Computed values

AlIn₃Zr₁₂ [P4/mmm] | DFT (r2SCAN) | volume-normalized absorption cross section of a small nanosphere in water (400–700 nm): 15 μm²/μm³ | volume-normalized absorption cross section of a small nanosphere in water (700–1350 nm): 4.5 μm²/μm³
CdHg₄F₁₀ [I4/m] | DFT (r2SCAN) | Cd-site Vzz: -0.011 ×10²¹ V/m² | EFG asymmetry parameter η at the Cd site: 0.00
Mn₂CrB₆ [Immm] | DFT (r2SCAN) | magnetic moment per atom: 0.00 Bohr magnetons per atom
Rh₈Ca₃B₆ [Fmmm] | r2SCAN + spin-orbit coupling (remark: The undoped crystal's own electrons and holes change the coefficient by 10 μV/K or more up to 10²¹ per cm³ at 300 K, up to 10²¹ at 600 K and up to 10²¹ at 900 K, and the second set's often at heavier doping and lower temperature too. Those values, of which some even have their sign reversed, hang on the overlap, and on giving electrons and holes the same relaxation time. r2SCAN can close a real gap) | σ/τ (undoped, 300 K): 210 ×10¹⁸ per Ω m s | σ/τ (undoped, 600 K): 210 ×10¹⁸ per Ω m s | σ/τ (undoped, 900 K): 210 ×10¹⁸ per Ω m s
Zn₇Au₄Ba₃ [C2/m] | DFT (r2SCAN) | electronic density of states at the Fermi level N(EF): 0.40 per eV per atom
HgCs₂I₄ (001) surface [P2₁/m], top layer Cs, then I, from the bulk band edges | hybrid DFT (HSE06) | surface EA: 2.73 eV
Sn₆STe₅ [P3̄m1], same cell size and shape as Pb₆STe₅ | DFT-PBEsol (remark: without LO-TO splitting) | top zone-centre optical mode: 166 1/cm
tetragonal copper gallium diselenide (110) on a monoclinic zirconium triselenide (001) substrate | r2SCAN+rVV10 | ideal work of separation (W_sep): 0.25 J m-2 | shortest interatomic distance across the interface: 2.86 Å | interfacial dipole energy: -0.08 eV